Computed values

According to PET-OMAD-S (machine-learned potential), monoclinic Pb₂Sn₃HgTe₆ (C2/m, No. 12) has a unit-cell volume of 747.7 Å³ and a number of atoms in the cell of 24.